Calculated properties

Ni₂MgLa₂ (P4/mbm, #127) by r²SCAN => ρa(300 K) 75 micro-ohm cm, resistivity parallel to c at 300 K 58 micro-ohm cm
IrCaGe₃ (I4mm, #107) by r²SCAN => ρa(300 K) 38 micro-ohm cm, resistivity parallel to c at 300 K 24 micro-ohm cm
AuRhMg₂ (P4/mmm, #123) by PBEsol+SOC => ρa(300 K) 7.8 micro-ohm cm, resistivity parallel to c at 300 K 7.2 micro-ohm cm
Ca3Ni7Zn2 (R-3m) by r²SCAN => ρa(300 K) 31 micro-ohm cm, resistivity parallel to c at 300 K 44 micro-ohm cm
LaPd2Al3 (P6/mmm) by r²SCAN => ρa(300 K) 16 micro-ohm cm, resistivity parallel to c at 300 K 14 micro-ohm cm
Ca2YAg3 (P4/mmm) by r²SCAN => ρa(300 K) 16 micro-ohm cm, resistivity parallel to c at 300 K 26 micro-ohm cm
Mn₂HfSi₂ (I4/mmm, #139) by PBEsol => ρa(300 K) 20 micro-ohm cm, resistivity parallel to c at 300 K 10 micro-ohm cm
MnIr3 (Pm-3m) by PBEsol => ρa(300 K) 18 micro-ohm cm, resistivity parallel to c at 300 K 24 micro-ohm cm
CuZrGe₂ (P4/nmm, #129) by r²SCAN => ρa(300 K) 20 micro-ohm cm, resistivity parallel to c at 300 K 41 micro-ohm cm
RhY₂Si₃ (P6₃/mmc, #194) by r²SCAN => ρa(300 K) 34 micro-ohm cm, resistivity parallel to c at 300 K 39 micro-ohm cm
NiNb₂ (I4/mcm, #140) by r²SCAN => ρa(300 K) 67 micro-ohm cm, resistivity parallel to c at 300 K 46 micro-ohm cm